compound; symmetry; functional; remark; result
orthorhombic germyl chloride (GeH3Cl); Cmc2_1, #36; r²SCAN+D4; -; net magnetic moment 0.00 μB per formula unit
monoclinic MoO8V3; Cm, #8; r²SCAN; another spin order may be lower; magnetic moment 5.00 μB/formula unit
CuAlTeS; Cc; HSE06; -; magnetic moment per formula unit 0.00 μB
orthorhombic CoMgSi; Imma, #74; r²SCAN; -; net magnetic moment 0.83 μB/formula unit
Mg2FeNi5B2; P4/mbm; r²SCAN; -; net magnetic moment 4.12 μB/formula unit
cubic C4TaV3; Pm-3m, #221; r²SCAN; -; magnetic moment 0.00 μB per formula unit
orthorhombic CdMgNiO3; Cmcm, #63; PBEsol; another spin order may be lower; magnetic moment 1.53 μB per formula unit
monoclinic CrRbSe2; C2/c, #15; SCAN0; -; magnetic moment 0.00 μB/formula unit
monoclinic Pt5RaSi12; C2/m, #12; r²SCAN; -; net moment per formula unit 0.00 μB
rhombohedral ferrous titanate (FeTiO3); R3c, #161; SCAN; -; total magnetic moment 0.00 μB/formula unit
rhombohedral Al15Mg2Sr2; R-3m, #166; r²SCAN; -; net moment per formula unit 0.00 μB
tetragonal BaBr4Zn; I4_1/a, #88; r²SCAN+rVV10; -; total magnetic moment 0.00 μB per formula unit
tetragonal GdLiO4Si; I-4, #82; HSE06; the magnetic order is undecided; total magnetic moment 7.0 μB/formula unit
triclinic N9Ta3Ti5; P1, #1; r²SCAN; -; magnetic moment per formula unit 0.00 μB
tetragonal GaIn3P4; P-4m2, #115; r²SCAN+rVV10; -; net magnetic moment 0.00 μB per formula unit
orthorhombic Bi2S4Si; Ccce, #68; r²SCAN+rVV10; -; net magnetic moment 0.00 μB/formula unit
NaRh2O4; Pnma; PBEsol; -; total magnetic moment 0.00 μB per formula unit
skutterudite cobalt triarsenide; -; r²SCAN; -; total spin moment 0.00 μB per formula unit
tetragonal BeGe2Sb4Zn; I-42m, #121; HSEsol; -; net moment per formula unit 0.00 μB
cubic LiPdScSn; F-43m, #216; HSE06; -; net magnetic moment 0.00 μB/formula unit
hexagonal PSr; P-62m, #189; PBE; -; net magnetisation per formula unit 0.00 μ_B
BiCuTe2; P-3m1; r²SCAN+rVV10; -; magnetic moment 0.00 μB per formula unit
tetragonal BDy5S4; I4/m, #87; r²SCAN; 4f moments left out; total magnetization 0.00 μB per formula unit
CaAlSi; P21/c; r²SCAN; -; magnetic moment 0.00 μB per formula unit